Q: What does vdW-DF-cx give for BaPbHf2O6 (Pmm2)?
A: The mean electron mass is 0.92 electron masses.

Task: estimate the DFT (r2SCAN) result for Pm3AuO6 (P-1) (remark: 4f levels left out).
Answer: energy above hull 0.0 meV/atom, density 8.20 g/cm³ and formation energy with spin-orbit coupling -2.888 eV/atom

Task: estimate the BLYP result for YTlSnI6 (P312).
Answer: volume 51.7 Å³ per atom

Task: estimate the HSE06+D3(BJ) result for ZrHf2Se4Te2 (P3m1).
Answer: density of states within about 0.2 eV of the Fermi level 0.112 states/eV per atom

Q: What does r2SCAN with HSE06 band edges give for ZrC on H-terminated diamond(110) (remark: this method failed its lab check)?
A: The electron barrier is 4.88 eV and the hole barrier is 0.42 eV.

Q: What does DFT (r2SCAN) give for Cs2NiFe(CN)6 (Fm-3m)?
A: The log moment slope with log volume is -0.24 and the hydrostatic bulk modulus is 64.9 GPa.

Task: estimate the DFT (r2SCAN) result for Ba2Au3Bi (Fmmm).
Answer: nearest neighbours (Au–Au) 2.77 Å, nearest neighbours (Au–Bi) 2.88 Å, nearest neighbours (Ba–Au) 3.48 Å and nearest neighbours (Ba–Bi) 3.62 Å

Task: estimate the hybrid DFT (HSE06) result for Cs2AgCu2F7 (I4/mmm).
Answer: sizes of the largest moments within atomic spheres (Cu) 0.83 μB